compound; symmetry; case; method; result
La3ZrO; Pm-3m; -; SevenNet-l3i5 (machine-learned potential); lowest optical phonon at the zone centre (negative if imaginary) 45.87 cm⁻¹
CaMg2As2 (calcium magnesium arsenide); P-3m1, #164; -; DFT (r2SCAN); bulk modulus 55 GPa
(C2H10N2)(C4H2O4); P-1, #2; -; r²SCAN+rVV10; "elastic constant (C24) 3.7 GPa; elastic constant (C25) 8.0 GPa; elastic constant (C26) 2.5 GPa; elastic constant (C34) -0.6 GPa; elastic constant (C35) 5.9 GPa; elastic constant (C36) -3.9 GPa"
Fe5Pt2PdNi2 intermetallic; P4/mmm, #123; biaxially strained by +1.2% in the (100) plane; DFT (PBEsol); net magnetic moment 1.61 μB/atom
ordered HgS0.75Se0.25; P3m1, #156; neutral sulfur vacancy (V_S) (site 1 of 6), 48-atom simulation cell; hybrid DFT (HSE06); "calculated widest gap near the Fermi level 0.557 eV; calculated gap between filled and empty levels 0.557 eV"
Y5Pb3 intermetallic; P63/mcm, #193; -; DFT (r2SCAN); "highest mode slope 4.2 cm-1/GPa; highest mode Gruneisen parameter 1.34; least Gruneisen parameter of modes from 50 cm-1 1.1; bulk modulus 61 GPa"
CsH5P2O6; C2/c; -; r²SCAN shifted to the HSE06 gap; "onset of direct absorption at 1 per μm 8.38 eV; calculated onset above band gap 0.16 eV; onset of direct absorption at 10 per μm 8.70 eV; direct absorption at 589 nm 0.00 per μm; efficiency of an ideal solar cell 0.5 μm thick by direct absorption 0.0 %"
Ba2 O1 P2 Sr2; I4/mmm, #139; +2% biaxial strain in (001), no Poisson relaxation; hybrid DFT (HSE06); "calculated smallest direct gap 1.326 eV; energy relative to the unstrained cell 8.692 meV/atom; mean in-plane stress, positive in tension 2.335 GPa"